DFT results

r²SCAN gives Ca2HfPt7As3 [I-4m2] a mean Bader charge (Ca) of 1.46 e, a mean Bader charge (Hf) of 2.03 e, a mean Bader charge (Pt) of -0.66 e and a mean Bader charge (As) of -0.11 e.

r²SCAN predicts that CaZnIrO5 [C2/c] has a mean Bader charge (Ca) of 1.65 e, a mean Bader charge (Zn) of 1.36 e, a mean Bader charge (Ir) of 2.31 e and a mean Bader charge (O) of -1.06 e.

r²SCAN gives SrPd7Bi2P2 [C2/m] a mean Bader charge (Sr) of 1.46 e, a mean Bader charge (Pd) of -0.28 e, a mean Bader charge (Bi) of 0.49 e and a mean Bader charge (P) of -0.23 e.

r²SCAN predicts that SrAu2In3 [C2/m] has a mean Bader charge (Sr) of 1.42 e, a mean Bader charge (Au) of -1.13 e and a mean Bader charge (In) of 0.28 e.

r²SCAN predicts that Cr2Ni6Rh [Fmmm] has a mean Bader charge (Cr) of 0.77 e, a mean Bader charge (Ni) of -0.16 e and a mean Bader charge (Rh) of -0.59 e.

r2SCAN+U gives Li4TiF7 [Imm2] a mean Bader charge (Li) of 0.91 e, a mean Bader charge (Ti) of 2.23 e and a mean Bader charge (F) of -0.84 e.

r2SCAN+rVV10 predicts that Ni(C2H8N2)(C2O4) [C2/m] has a mean Bader charge (N) of -1.12 e, a mean Bader charge (H) of 0.23 e, a mean Bader charge (Ni) of 1.28 e, a mean Bader charge (C) of 1.03 e and a mean Bader charge (O) of -1.24 e.

r2SCAN+U+rVV10 gives CuCdCl4 [C2/c] a mean Bader charge (Cu) of 1.02 e, a mean Bader charge (Cd) of 1.21 e and a mean Bader charge (Cl) of -0.56 e.